DFT results

compound  symmetry  method  result
Na3SbS4  I-43m  DFT (PBE)  volume of the conventional unit cell 381.9 Å³; number of atoms in the cell 16
BaHf2O6Sr  P4/mmm  DFT (PBEsol)  unit cell volume 141.2 Å³; number of formula units Z 1; volume per atom 14.12 Å³
HfS4Se2Ti2  Cm  r2SCAN+D4  cell volume (18 atoms) 389.9 Å³
Br2CaF4Pb2  P4mm  r2SCAN+rVV10  conventional cell volume (9 atoms) 227.2 Å³